Calculated properties

1. Ge/InGaAs (18.75% In) heterojunction grown on Ge(110): HSE06 with spin–orbit coupling ΔEv (Ge relative to In0.1875Ga0.8125As) 0.463 eV, theoretical bandgap of Ge 0.716 eV, theoretical bandgap of In0.1875Ga0.8125As 1.06 eV
2. La0.5Bi0.5Ga0.25Sc0.75O3/Sr0.5Pb0.5HfO3 on La0.5Bi0.5Ga0.25Sc0.75O3(001): a dielectric-dependent hybrid with spin–orbit coupling ΔEv (La0.5Bi0.5Ga0.25Sc0.75O3 relative to Sr0.5Pb0.5HfO3) 0.068 eV, theoretical bandgap of La0.5Bi0.5Ga0.25Sc0.75O3 3.816 eV, theoretical bandgap of Sr0.5Pb0.5HfO3 3.904 eV